DFT results

Within DFT-HSE06, SiGe3O8 (P-4) (+1.2% biaxial strain in the (001) plane) is found to have a frequency of the lowest Γ-point optical mode (negative values denote imaginary frequencies) of 36.33 1/cm. Within DFT-HSE06, Y3GeO7 (C2221) is found to have a largest absolute integrated magnetization in any O atomic sphere of 0.44 Bohr magnetons. Within r²SCAN+rVV10, K2PdCl4(100) with a NiAl(111) overlayer is found to have a shortest film–substrate distance of 2.19 angstrom and an interfacial dipole shift of 1.10 eV. Electrons as charge carriers in SrSnP2O8 (C2/c) was studied in HSE06 with spin–orbit coupling, where its Seebeck coefficient α for a doping density of 1e+18/cm³ at 900 K equals -585 μV/K, its Seebeck coefficient α for a doping density of 1e+19/cm³ at 900 K equals -388 μV/K, its Seebeck coefficient α for a doping density of 1e+20/cm³ at 900 K equals -201 μV/K and its Seebeck coefficient α for a doping density of 1e+21/cm³ at 900 K equals -70 μV/K. Within DFT-r2SCAN, Fe6La12Ge (Im-3) is found to have a shear modulus of 11.1 GPa, a Young's modulus E of 30.1 GPa, a transverse contraction ratio of 0.36, a ρ of 6.43 g/cm³, a bulk modulus (K) of 35.6 GPa and a universal elastic anisotropy index of 0.51. VHf3Se8 (R-3m) was studied in HSE06+D3(BJ) (remark: doubtful), where its magnetization M equals 0.1 μB per atom. Within r²SCAN+rVV10, MgSeS(11-20) (R3m) is found to have a surface energy σ of 0.6 J/m^2. NaGaNb(PO4)3 (R3c) was studied in DFT-r2SCAN, where its principal EFG component V_zz at the P site equals -3.46 ×10²¹ V/m² and its P-site field-gradient asymmetry parameter equals 0.55. Within HSE06 with spin–orbit coupling, electrons in Mg3Ti2O7 (Cmc21) is found to have a Seebeck coefficient α for a doping density of 1e+18/cm³ at 300 K of -665 μV/K, a Seebeck coefficient α for a doping density of 1e+19/cm³ at 300 K of -467 μV/K, a Seebeck coefficient α for a doping density of 1e+20/cm³ at 300 K of -275 μV/K and a Seebeck coefficient α for a doping density of 1e+21/cm³ at 300 K of -124 μV/K. Within r²SCAN+rVV10, amorphous Ge18Se82 (remark: a learned potential made the glass; its conductivities tend to be high) is found to have a k_min(300 K) in the Cahill-Pohl model of 0.24 W/m-K, a Cahill-Pohl minimum thermal conductivity at high temperature of 0.24 W/m-K, a longitudinal speed of sound of 2.06 km/s and a shear-wave velocity V_S of 1.11 km/s. IrMn3 (Cmcm) was studied in DFT-r2SCAN, where its bulk modulus equals 139 GPa. Within DFT-r2SCAN, ZnRuO4 (P2/c) is found to have an area fraction of the dominant facet family in the Wulff shape of 23.5 %, an area-weighted mean surface energy from the Wulff construction of 0.67 J/m^2, a formation energy E_f of 5 nm NPs of -1.067 eV per atom and a sphericity of the Wulff shape of 0.91. Within r²SCAN+rVV10, Mn2SeBr2 (R-3m) is found to have an energy separation to the next valence band of the same spin of 0.00 eV. Within DFT-r2SCAN, WAlLaO6 (P312) is found to have a largest ω_LO among the polar modes of 786 1/cm. Zr2NiN (Cmcm) was studied in DFT-r2SCAN, where its N_4d(E_F) of Zr in states/(eV·Zr atom) equals 0.84, its N_3d(E_F) of Ni in states/(eV·Ni atom) equals 0.40 and its N_2p(E_F) of N in states/(eV·N atom) equals 0.15. Cu3NbSeS3 (R3m) was studied in DFT-r2SCAN, where its longitudinal piezoelectric e constant maximised over direction equals 0.14 C/m², its max. longitudinal piezo coefficient d equals 3.2 pC/N, its max. shear d coefficient equals 5.5 pC/N, its absolute hydrostatic piezoelectric constant d_h equals 0.6 pC/N, its piezoelectric voltage constant g_33 maximized over crystal orientation equals 53.1 mV m/N and its largest electromechanical coupling k_t² equals 0.4 %. Within DFT-r2SCAN, Ag3Zn3Ga2 (C2/m) is found to have a R(450 nm) of 77 %, a R(550 nm) of 75 %, a R(633 nm) of 75 % and a R(650 nm) of 76 %. CuK3F6 (Ia-3) was studied in DFT-r2SCAN, where its calculated smallest direct gap equals 2.71 eV. Within r²SCAN+U, BaFe2Nb2P6O24 (P21/c) is found to have a largest magnetic moment from the spin density integrated over an atomic sphere of 4.07 Bohr magnetons, an avg. spin splitting (VBM − 1 eV to VBM) of 0.012 eV, an avg. spin splitting (CBM to CBM + 1 eV) of 0.006 eV and an E(best non-AM order) − E(best AM order) of 0.0 meV per magnetic atom. GaAl2BAs4 (R3m) was studied in PET-OMat-S (machine-learned potential), where its bulk modulus equals 72 GPa. Within DFT (LDA), Rh2FeTi3 (P4/mmm) is found to have a density of states N(E) averaged over approximately E_F ± 0.4 eV of 0.960 states/eV per atom. AlRu3La2 (P63/mmc) was studied in DFT-r2SCAN, where its occupation n_3p per Al atom equals 1.9 and its Al 3p-band center vs. E_F (occupied states) equals -2.87 eV. Sn3GaZn4Ba2 (P-4m2) was studied in DFT-r2SCAN, where its principal EFG component V_zz at the Ba site equals 3.93 ×10²¹ V/m², its Ba-site field-gradient asymmetry parameter equals 0.32, its modulus of the barium nuclear quadrupole coupling e²Qq/h equals 22.4 MHz, its highest nuclear quadrupole resonance frequency of barium equals 11.4 MHz, its principal EFG component V_zz at the Ga site equals -8.57 ×10²¹ V/m² and its Ga-site field-gradient asymmetry parameter equals 0.00. Within PET-OMat-S (machine-learned potential), AlB3N4 (P-43m) (at 8 GPa) is found to have a κ_l,avg (300 K) of 137.5 W/m-K and a κ_l,avg (300 K, no isotope scattering) of 145.4 W/m-K. MgS (F-43m) was studied in full matrix elements in PBEsol, on HSE06's bands, where its μ_n computed using full matrix elements equals 230 cm²/Vs and its hole mobility calculated with full matrix elements equals 8 cm²/Vs. Within r²SCAN with HSE06 band edges, a H interstitial defect (H(i)) in Ta4Ba5O15 (P-3m1) (in the growth that favours it most) is found to have an E_f(q = +1, E_F = E_VBM) of -2.31 eV and an E_f(q = -1, E_F = E_VBM) of 6.07 eV. PtS2 (R-3m) (gap: HSE06, wavelength: 589, thickness: 500) was studied in an independent-particle absorption spectrum (r²SCAN, shifted to HSE06's gap), where its calculated absorption onset relative to the band gap equals 0.48 eV, its real part of the complex refractive index at 589 nm equals 4.33 and its birefringence at a wavelength of 589 nm equals 0.559. Within DFT-r2SCAN, Ca2Mg3Ir (P63/mmc) is found to have a density of states at the Fermi level with spin-orbit coupling of 0.77 per eV per atom and a cohesive energy E_c including the spin-orbit interaction of 2.83 eV per atom. Within DFT-r2SCAN, NiRh3Pt12 (P4/mmm) is found to have a density of electronic states at ε_F of 1.29 per eV per atom. Nb2NiO6(100) (Pbcn) (O-terminated, with Nb beneath, from the bulk band edges) was studied in r²SCAN+U, where its E_vac − E_CBM equals 7.1 eV. Bi4SrS7 (Cm) was studied in r²SCAN+rVV10, where its upper bound on the polarization switching barrier equals 8.1 meV atom⁻¹, its polar well depth ΔE per atom (upper bound) equals -2.9 meV atom⁻¹ and its nonpolar reference energy per atom above the polar state equals -2.9 meV atom⁻¹. In2BeO4 (Pnma) was studied in perturbation theory (r²SCAN), where its clamped-ion permittivity ε_∞ used for AMSET transport calculations equals 3.8.